Simulation summary

tetragonal BiIn$_{2}$Pd$_{5}$ [I4/mmm, no. 139]
functional: r2SCAN
elastic tensor component C$_{11}$: 192 GPa
elastic tensor component C$_{12}$: 68.4 GPa
elastic tensor component C$_{13}$: 125 GPa
elastic tensor component C$_{33}$: 152 GPa
elastic tensor component C$_{44}$: 42.3 GPa
elastic tensor component C$_{66}$: 0.3 GPa